First-principles data

When a Nb(Al) center in amorphous aluminum-hafnium-oxygen (25 at.% Al, 12.5 at.% Hf and 62.5 at.% O) is calculated with hybrid DFT (HSE06) (remark: this method failed its lab check; a learned potential made the glass), the standard deviation of the (+2/+1) trap level above E_V among sites is 0.20 eV, the standard deviation of the (+1/0) trap level above E_V among sites is 0.18 eV and the standard deviation of the (0/-1) trap level above E_V among sites is 0.23 eV.
When CuPdS2 (Pmna) is calculated with DFT (r2SCAN), the mean atomic volume is 18 Å³/atom.
We ran DFT (r2SCAN) on B4MgMo (P6/mmm) and found that its elastic shear modulus is 191 GPa, its Young's modulus E is 441 GPa, its Poisson's ratio σ is 0.16, its calculated density is 5.00 g/cc, its modulus of hydrostatic compression is 209 GPa and its universal anisotropy index (5G_V/G_R + K_V/K_R − 6) is 0.57.
We ran DFT (r2SCAN) on EuMg3Ge3 (Cmcm) and found that its Drude plasma energy ħΩ_p is 2.05 eV, its v_F,rms is 4.43 ×10⁵ m/s, its product of resistivity and mean free path is 57.7 ×10⁻¹⁶ Ω m², its ħω_p,min is 0.73 eV, its ħω_p (max) is 2.50 eV and its resistivity–mean free path product along the best axis is 38.3 ×10⁻¹⁶ Ω m².
When a V(Sb) center in CuSbSr (P63/mmc) (optimal growth conditions for forming the defect) is calculated with r2SCAN+rVV10 with HSE06 band edges (remark: further charges may be stable), the E_form (E_F at midgap) is 3.27 eV.
We ran DFT (r2SCAN) on O6RhSb2 (P42/mnm) and found that its wavelength of the reflectance dip is 610 nm and its reflectivity at the dip wavelength is 16 %.
When S8VZr3 (R-3m) is calculated with r2SCAN+rVV10, the K_0 is 37 GPa.
When R-3m Bi(0001) grown on P-4m2 AlGaAs2(100) [zincblende (110)] is calculated with r2SCAN+rVV10, the shortest interatomic distance across the interface is 2.92 Å and the interfacial dipole shift is -0.501 eV.
When a-Si0.55Sr0.23P0.22Ox is calculated with DFT (r2SCAN) (remark: a learned potential made the glass), the low-frequency dielectric constant is 5.896.
We ran hybrid DFT (HSE06) on O4ReZr (I41md) and found that its average altermagnetic spin splitting (HSE06) is 0.125 eV.
When Br2CsRe3Se4 (P21/c) is calculated with r2SCAN+rVV10, the V_zz(Cs) is -4.92 ×10²¹ V/m², the asymmetry parameter of the electric field gradient at Cs is 0.84, the absolute value of eQV_zz/h at the cesium nucleus is 0.408 MHz and the highest Cs NQR frequency is 0.081 MHz.
We ran DFT (r2SCAN) on a random alloy of Hf0.75Sc0.25B2 (P6/mmm) and found that its ΔE_f is -1.0 eV atom⁻¹.
When YbAg3Cl6 (P-1) is calculated with r2SCAN+rVV10, the maximum sphere-projected spin moment is 0.74 μ_B.
When Bi4FLa4O3S8 (I-42m) is calculated with r2SCAN+rVV10, the unscreened Drude plasma energy is 2.91 eV, the smallest principal value of unscreened ħω_p is 0.15 eV, the lowest bulk plasmon energy is 1.30 eV, the spectral width of the transmission window above the plasmon is 0.26 eV, the solar absorptance of an opaque sample is 61 % and the VLT (10 nm film) is 43 %.
We ran HSE06 + spin-orbit coupling on holes in WMo3Se4S4 (P3m1) and found that its Seebeck coefficient at 300 K and a carrier concentration of 1e+18 cm⁻³ is 496 μV/K, its Seebeck coefficient at 300 K and a carrier concentration of 1e+19 cm⁻³ is 303 μV/K, its Seebeck coefficient at 300 K and a carrier concentration of 1e+20 cm⁻³ is 141 μV/K and its Seebeck coefficient at 300 K and a carrier concentration of 1e+21 cm⁻³ is 34 μV/K.
We ran r2SCAN+rVV10 on Rb2Sc2Se6U (C2/m) and found that its ΔE_hull is 0.0 meV per atom, its cohesive energy per atom is 4.72 eV atom⁻¹ and its calculated density is 4.82 g/cc.
When silver tungstate (Ag2WO4) (Pnn2) is calculated with r2SCAN+rVV10, corrected for spin-orbit coupling, the ΔE_f is -1.4 eV atom⁻¹. As measured, Ag2WO4 (phase not stated) has a formation enthalpy of -965.71 kJ/mol.
We ran SCAN+rVV10 on BiCaFSe2 (P4/nmm) and found that its onset energy of strong light absorption (abs. coeff. 10/μm) is 0.954 eV, its R(589 nm) is 50.48 %, its n at 589 nm is 2.412, its extinction coefficient at 589 nm is 2.800, its n at 193 nm is 1.527 and its extinction coefficient at 193 nm is 1.749.
When electrons in Ba2Y2O5 (P4/mmm) is calculated with HSE06 + spin-orbit coupling, the Seebeck coefficient at 900 K and a carrier concentration of 1e+18 cm⁻³ is -599 μV/K, the Seebeck coefficient at 900 K and a carrier concentration of 1e+19 cm⁻³ is -401 μV/K, the Seebeck coefficient at 900 K and a carrier concentration of 1e+20 cm⁻³ is -212 μV/K and the Seebeck coefficient at 900 K and a carrier concentration of 1e+21 cm⁻³ is -78 μV/K.
We ran DFT (r2SCAN) on AgCs2O7P2 (Cc) and found that its electron occupation of the 2p subshell per oxygen atom is 5.1 and its centre of gravity of the occupied O 2p states with respect to the top of the valence band is -3.32 eV.
We ran r2SCAN+rVV10 with HSE06 band edges on Pnma Ir3Si4(100) on Pbam PbZrO3(011) (remark: this method failed a lab check: a barrier's change between two metals on one substrate) and found that its barrier height Φ_Bn is 0.910 eV and its barrier height Φ_Bp is 2.62 eV.
We ran r2SCAN + spin-orbit coupling on electrons in PtSeS (P3m1) (remark: The undoped crystal's own electrons and holes change the coefficient by 10 μV/K or more up to 10¹⁸ per cm³ at 300 K, up to 10¹⁹ at 600 K and up to 10²⁰ at 900 K, and the second set's often at heavier doping and lower temperature too. Those values hang on the gap, and on giving electrons and holes the same relaxation time. r2SCAN usually makes a gap too narrow. HSE06 gives these bands a gap of 0.58 eV) and found that its (PF/τ)_max (300 K, abs(S) ≥ 100 μV/K) is 40 ×10¹⁰ W/(m K² s).
We ran DFT (r2SCAN) on LiMnPd2 (P-6m2) and found that its calculated density is 7.79 g/cc, its E_compound − E_competing phases is 135 meV per atom, its cohesive energy per atom is 3.60 eV atom⁻¹ and its density of states at the Fermi energy is 0.38 per eV per atom.
We ran r2SCAN+rVV10 shifted to the HSE06 gap on CsS2V (C2/c) and found that its refractive index in the long-wavelength limit is 2.25, its high-frequency dielectric constant is 5.07, its n at 589 nm is 2.45, its double refraction at long wavelengths is 0.578, its double refraction for 589 nm light is 0.717 and its direct absorption onset at α = 1 μm⁻¹ is 1.80 eV.
We ran DFT (r2SCAN) on CdMgS2 (I-42d) and found that its low-frequency dielectric constant is 7.
We ran DFT (r2SCAN) on Au2LaNi3 (P6/mmm) and found that its d ln μ/d ln V of the magnetic moment μ is 7.65 and its modulus of hydrostatic compression is 138 GPa.
We ran DFT (r2SCAN) on Al2Ni2Si (Pmmn) and found that its Im ε_inter at ħω = 0.5 eV is 32, its Im ε_inter at ħω = 0.75 eV is 21, its Im ε_inter at ħω = 1 eV is 18, its Im ε_inter at ħω = 1.25 eV is 19, its Im ε_inter at ħω = 1.5 eV is 11 and its Im ε_inter at ħω = 2 eV is 6.8.
We ran r2SCAN with HSE06 band edges on F on O's site in Bi2O3 (P21/c) (site 4e at 0.22 0.56 0.57, in the growth that favours it most) (remark: further charges may be stable) and found that its E_form (E_F at midgap) is -0.02 eV.
We ran DFT (r2SCAN) on O3SnZr (Amm2) (biaxial ε_∥ = -0.5%, (010) plane) and found that its directionally averaged hole effective mass (harmonic mean) is 0.563 m0, its energy relative to the unstrained structure is 0.524 meV per atom and its mean in-plane stress σ_∥ (positive = tensile) is -0.908 GPa.
When Fe2SbTe3 (Pm) is calculated with DFT (r2SCAN), the V_zz(Sb) is 28.2 ×10²¹ V/m², the asymmetry parameter of the electric field gradient at Sb is 0.59, the absolute value of eQV_zz/h at the antimony nucleus is 370 MHz and the highest Sb NQR frequency is 105 MHz.
We ran DFT (r2SCAN) on Ca12MgZn6 (Im-3) and found that its K_0 is 25 GPa.
When AgNiZn2 (P4/mmm) is calculated with DFT (r2SCAN), the ΔE_f is -0.1 eV atom⁻¹.